{"compound": "TiPtP", "space_group": "P-62m", "method": "DFT-r2SCAN", "theoretical density [g cm⁻³]": 10.4}